Calculated properties

MoSi3 (P42/mnm) | r2SCAN meta-GGA | unit-cell volume (16 atoms) 275.2 Å³
Cs2Ag2HfSe4 (C222) | DFT (PBEsol) | unit cell volume (Z = 2) 548.0 Å³